Computed values

Within PBEsol, PbHgSe2 (P-3m1) is found to have an energy relative to the P3m1 phase of 47.71 meV/atom.